Ba2MgReN4 (P2_1/m, No. 11)
functional: r2SCAN
vibrational entropy (50 K): 20.8 J/(mol K)
vibrational entropy (100 K): 64.0 J/(mol K)
vibrational entropy (200 K): 141.6 J/(mol K)
vibrational entropy (298 K): 201.6 J/(mol K)
vibrational entropy (600 K): 324.8 J/(mol K)
vibrational entropy (1000 K): 422.4 J/(mol K)

Mg2SiO4 (Cmc2_1, No. 36)
functional: r2SCAN
vibrational entropy (50 K): 2.1 J/(mol K)
vibrational entropy (100 K): 11.2 J/(mol K)
vibrational entropy (200 K): 47.6 J/(mol K)
vibrational entropy (298 K): 87.5 J/(mol K)
vibrational entropy (600 K): 184.8 J/(mol K)
vibrational entropy (1000 K): 267.4 J/(mol K)
experiment: Mg2SiO4 (forsterite, Pnma): standard entropy 94.01 J/(mol K) (298 K)

TiMnRhSi (F-43m)
functional: r2SCAN
vibrational entropy (50 K): 2.4 J/(mol K)
vibrational entropy (100 K): 16.8 J/(mol K)
vibrational entropy (200 K): 56.8 J/(mol K)
vibrational entropy (298 K): 89.6 J/(mol K)
vibrational entropy (600 K): 154.4 J/(mol K)
vibrational entropy (1000 K): 204.0 J/(mol K)

SrLa2O4 (Fd-3m)
functional: r2SCAN
vibrational entropy (50 K): 17.5 J/(mol K)
vibrational entropy (100 K): 56.0 J/(mol K)
vibrational entropy (200 K): 131.6 J/(mol K)
vibrational entropy (298 K): 189.0 J/(mol K)
vibrational entropy (600 K): 302.4 J/(mol K)
vibrational entropy (1000 K): 389.9 J/(mol K)

ScGe2 (Cmcm, No. 63)
functional: r2SCAN
vibrational entropy (50 K): 8.1 J/(mol K)
vibrational entropy (100 K): 31.8 J/(mol K)
vibrational entropy (200 K): 72.0 J/(mol K)
vibrational entropy (298 K): 99.3 J/(mol K)
vibrational entropy (600 K): 150.0 J/(mol K)
vibrational entropy (1000 K): 187.8 J/(mol K)

CuAlP2Se6 (R3)
functional: r²SCAN+rVV10
vibrational entropy (50 K): 47 J/(mol K)
vibrational entropy (100 K): 124 J/(mol K)
vibrational entropy (200 K): 247 J/(mol K)
vibrational entropy (298 K): 333 J/(mol K)
vibrational entropy (600 K): 498 J/(mol K)
vibrational entropy (1000 K): 623 J/(mol K)

PdInF6 (P-1, No. 2)
functional: r2SCAN
vibrational entropy (50 K): 18.4 J/(mol K)
vibrational entropy (100 K): 60.8 J/(mol K)
vibrational entropy (200 K): 140.8 J/(mol K)
vibrational entropy (298 K): 204.0 J/(mol K)
vibrational entropy (600 K): 331.2 J/(mol K)
vibrational entropy (1000 K): 429.6 J/(mol K)

RbBe2(BO3)F2 (R-3c, No. 167)
functional: r2SCAN
vibrational entropy (50 K): 18.9 J/(mol K)
vibrational entropy (100 K): 51.3 J/(mol K)
vibrational entropy (200 K): 108.9 J/(mol K)
vibrational entropy (298 K): 158.4 J/(mol K)
vibrational entropy (600 K): 274.5 J/(mol K)
vibrational entropy (1000 K): 377.1 J/(mol K)

ZnInGaSe2S2 (C2, No. 5)
functional: r2SCAN
vibrational entropy (50 K): 31.5 J/(mol K)
vibrational entropy (100 K): 85.4 J/(mol K)
vibrational entropy (200 K): 174.3 J/(mol K)
vibrational entropy (298 K): 236.6 J/(mol K)
vibrational entropy (600 K): 353.5 J/(mol K)
vibrational entropy (1000 K): 441.7 J/(mol K)

BaPtSi (P2_13, No. 198)
functional: r2SCAN
vibrational entropy (50 K): 17.7 J/(mol K)
vibrational entropy (100 K): 45.9 J/(mol K)
vibrational entropy (200 K): 86.1 J/(mol K)
vibrational entropy (298 K): 113.1 J/(mol K)
vibrational entropy (600 K): 163.5 J/(mol K)
vibrational entropy (1000 K): 201.3 J/(mol K)

LaHfTaO6 (P-31c)
functional: r2SCAN
vibrational entropy (50 K): 20.7 J/(mol K)
vibrational entropy (100 K): 59.4 J/(mol K)
vibrational entropy (200 K): 135.0 J/(mol K)
vibrational entropy (298 K): 198.0 J/(mol K)
vibrational entropy (600 K): 333.9 J/(mol K)
vibrational entropy (1000 K): 443.7 J/(mol K)

BaGa2Te4 (Cccm, No. 66)
functional: r²SCAN+rVV10
vibrational entropy (50 K): 61.6 J/(mol K)
vibrational entropy (100 K): 140.7 J/(mol K)
vibrational entropy (200 K): 245.7 J/(mol K)
vibrational entropy (298 K): 312.2 J/(mol K)
vibrational entropy (600 K): 432.6 J/(mol K)
vibrational entropy (1000 K): 520.8 J/(mol K)

CaNi2O3(O2) (Pmmn)
functional: r²SCAN+U
vibrational entropy (50 K): 8.0 J/(mol K)
vibrational entropy (100 K): 32.0 J/(mol K)
vibrational entropy (200 K): 91.2 J/(mol K)
vibrational entropy (298 K): 144.8 J/(mol K)
vibrational entropy (600 K): 263.2 J/(mol K)
vibrational entropy (1000 K): 360.0 J/(mol K)

CuAlTe2 (Pm, No. 6)
functional: r²SCAN+rVV10
vibrational entropy (50 K): 36.0 J/(mol K)
vibrational entropy (100 K): 75.6 J/(mol K)
vibrational entropy (200 K): 131.6 J/(mol K)
vibrational entropy (298 K): 168.0 J/(mol K)
vibrational entropy (600 K): 236.0 J/(mol K)
vibrational entropy (1000 K): 286.4 J/(mol K)

SrRh2Ge2 (I4/mmm, No. 139)
functional: r2SCAN
vibrational entropy (50 K): 15.5 J/(mol K)
vibrational entropy (100 K): 55.0 J/(mol K)
vibrational entropy (200 K): 122.0 J/(mol K)
vibrational entropy (298 K): 167.5 J/(mol K)
vibrational entropy (600 K): 252.0 J/(mol K)
vibrational entropy (1000 K): 315.0 J/(mol K)

RbMo(SO4)2 (P-3, No. 147)
functional: r²SCAN+U
vibrational entropy (50 K): 30 J/(mol K)
vibrational entropy (100 K): 82 J/(mol K)
vibrational entropy (200 K): 172 J/(mol K)
vibrational entropy (298 K): 242 J/(mol K)
vibrational entropy (600 K): 403 J/(mol K)
vibrational entropy (1000 K): 541 J/(mol K)

Cu3Au-type Mn3Ge
functional: r2SCAN
vibrational entropy (50 K): 7.2 J/(mol K)
vibrational entropy (100 K): 33.6 J/(mol K)
vibrational entropy (200 K): 84.4 J/(mol K)
vibrational entropy (298 K): 120.4 J/(mol K)
vibrational entropy (600 K): 187.6 J/(mol K)
vibrational entropy (1000 K): 238.0 J/(mol K)

Tl6SI4 (P4/mnc, No. 128)
functional: r²SCAN+rVV10
vibrational entropy (50 K): 204 J/(mol K)
vibrational entropy (100 K): 366 J/(mol K)
vibrational entropy (200 K): 548 J/(mol K)
vibrational entropy (298 K): 656 J/(mol K)
vibrational entropy (600 K): 846 J/(mol K)
vibrational entropy (1000 K): 987 J/(mol K)
experiment: standard entropy 672 J/(mol K) (298 K, EMF)

BaBi2O4 (C2/m)
functional: r²SCAN+rVV10
vibrational entropy (50 K): 31.5 J/(mol K)
vibrational entropy (100 K): 79.1 J/(mol K)
vibrational entropy (200 K): 154.7 J/(mol K)
vibrational entropy (298 K): 210.7 J/(mol K)
vibrational entropy (600 K): 322.0 J/(mol K)
vibrational entropy (1000 K): 408.8 J/(mol K)

PdF3 (P321)
functional: r2SCAN
vibrational entropy (50 K): 10.4 J/(mol K)
vibrational entropy (100 K): 32.0 J/(mol K)
vibrational entropy (200 K): 73.6 J/(mol K)
vibrational entropy (298 K): 106.0 J/(mol K)
vibrational entropy (600 K): 170.0 J/(mol K)
vibrational entropy (1000 K): 219.6 J/(mol K)

LiVO2 (C2/m, No. 12)
functional: r²SCAN+U
vibrational entropy (50 K): 1.2 J/(mol K)
vibrational entropy (100 K): 8.8 J/(mol K)
vibrational entropy (200 K): 35.6 J/(mol K)
vibrational entropy (298 K): 62.4 J/(mol K)
vibrational entropy (600 K): 122.0 J/(mol K)
vibrational entropy (1000 K): 170.8 J/(mol K)

LaInPO (R-3m)
functional: r2SCAN
vibrational entropy (50 K): 12.4 J/(mol K)
vibrational entropy (100 K): 38.8 J/(mol K)
vibrational entropy (200 K): 85.6 J/(mol K)
vibrational entropy (298 K): 120.0 J/(mol K)
vibrational entropy (600 K): 185.6 J/(mol K)
vibrational entropy (1000 K): 236.0 J/(mol K)

K2AgAuTe2 (P-6m2, No. 187)
functional: r²SCAN+rVV10
vibrational entropy (50 K): 60.6 J/(mol K)
vibrational entropy (100 K): 135.6 J/(mol K)
vibrational entropy (200 K): 230.4 J/(mol K)
vibrational entropy (298 K): 288.0 J/(mol K)
vibrational entropy (600 K): 391.8 J/(mol K)
vibrational entropy (1000 K): 468.0 J/(mol K)

monoclinic LuNiO3
functional: r²SCAN+U
vibrational entropy (50 K): 6.0 J/(mol K)
vibrational entropy (100 K): 23.0 J/(mol K)
vibrational entropy (200 K): 61.5 J/(mol K)
vibrational entropy (298 K): 96.5 J/(mol K)
vibrational entropy (600 K): 172.0 J/(mol K)
vibrational entropy (1000 K): 233.0 J/(mol K)

CsGdHgSe3 (Cmcm, No. 63)
functional: r²SCAN+rVV10
vibrational entropy (50 K): 58.8 J/(mol K)
vibrational entropy (100 K): 130.2 J/(mol K)
vibrational entropy (200 K): 222.6 J/(mol K)
vibrational entropy (298 K): 280.2 J/(mol K)
vibrational entropy (600 K): 383.4 J/(mol K)
vibrational entropy (1000 K): 459.6 J/(mol K)

Zr5GaSn3 (P6_3/mcm, No. 193)
functional: r2SCAN
vibrational entropy (50 K): 29.7 J/(mol K)
vibrational entropy (100 K): 107.1 J/(mol K)
vibrational entropy (200 K): 232.2 J/(mol K)
vibrational entropy (298 K): 315.9 J/(mol K)
vibrational entropy (600 K): 468.9 J/(mol K)
vibrational entropy (1000 K): 582.3 J/(mol K)

Ba2SiSe4 (P2_1/m, No. 11)
functional: r²SCAN+rVV10
vibrational entropy (50 K): 51.1 J/(mol K)
vibrational entropy (100 K): 123.2 J/(mol K)
vibrational entropy (200 K): 220.5 J/(mol K)
vibrational entropy (298 K): 283.5 J/(mol K)
vibrational entropy (600 K): 401.8 J/(mol K)
vibrational entropy (1000 K): 490.0 J/(mol K)

CuAlGeSe4 (I-4, No. 82)
functional: r2SCAN
vibrational entropy (50 K): 30.8 J/(mol K)
vibrational entropy (100 K): 87.5 J/(mol K)
vibrational entropy (200 K): 178.5 J/(mol K)
vibrational entropy (298 K): 240.8 J/(mol K)
vibrational entropy (600 K): 358.4 J/(mol K)
vibrational entropy (1000 K): 446.6 J/(mol K)

Rb2AuBi (Cmcm)
functional: r²SCAN+rVV10
vibrational entropy (50 K): 66.8 J/(mol K)
vibrational entropy (100 K): 124.8 J/(mol K)
vibrational entropy (200 K): 190.4 J/(mol K)
vibrational entropy (298 K): 229.6 J/(mol K)
vibrational entropy (600 K): 299.2 J/(mol K)
vibrational entropy (1000 K): 350.0 J/(mol K)

Na3Co(CO3)2Cl (Fd-3)
functional: r²SCAN+U
vibrational entropy (50 K): 18 J/(mol K)
vibrational entropy (100 K): 74 J/(mol K)
vibrational entropy (200 K): 186 J/(mol K)
vibrational entropy (298 K): 270 J/(mol K)
vibrational entropy (600 K): 450 J/(mol K)
vibrational entropy (1000 K): 601 J/(mol K)

Ca3C3Se (P-6m2, No. 187)
functional: r2SCAN
vibrational entropy (50 K): 14.7 J/(mol K)
vibrational entropy (100 K): 54.6 J/(mol K)
vibrational entropy (200 K): 126.7 J/(mol K)
vibrational entropy (298 K): 178.5 J/(mol K)
vibrational entropy (600 K): 282.8 J/(mol K)
vibrational entropy (1000 K): 366.1 J/(mol K)

L12 MgAg3 (Pm-3m)
functional: r2SCAN
vibrational entropy (50 K): 23.2 J/(mol K)
vibrational entropy (100 K): 64.8 J/(mol K)
vibrational entropy (200 K): 123.6 J/(mol K)
vibrational entropy (298 K): 161.6 J/(mol K)
vibrational entropy (600 K): 230.0 J/(mol K)
vibrational entropy (1000 K): 280.4 J/(mol K)